{"formula": "HfO2", "sg": "Pca21", "case": "Sc on Hf's site next to Ta on Hf's site", "xc": "PBE0", "remark": "some electrons of Sc_Hf–Ta_Hf(-4) may be the host's own", "transition level above valence band (-2/-4) [eV]": 5.82}
{"formula": "Ag3NbS2Te2", "sg": "Cmm2", "xc": "DFT-HSE06", "computed band gap [eV]": 1.80}